Computed values

Q: What does r²SCAN+rVV10 give for Au3 Cs2 Hg1 (Pmma)?
A: The net moment per formula unit is 0.00 μB.

Q: What does AM05 give for Co2 Mn1 Ni4 Pd1 (Pmm2) (remark: another spin order may be lower)?
A: The M_tot is 7.67 μB per formula unit.